First-principles data

According to r²SCAN, the (10-10) face of hexagonal Ti3Mo3Ge2Si (P-62m, no. 189) (12.0 Å thick layer) has a theoretical band gap of 0.0 eV.
According to HSE, orthorhombic Ni2PtSi (Fmmm, no. 69) has a theoretical band gap of 0.0 eV.
At the HSE level, monoclinic NiPt2Te4 (C2/m, no. 12) shows a theoretical band gap of 0.0 eV.
According to HSE, a random alloy of LuHoGe2O7 (P4_12_12, no. 92) (remark: 4f levels left out) has a theoretical band gap of 5.7 eV.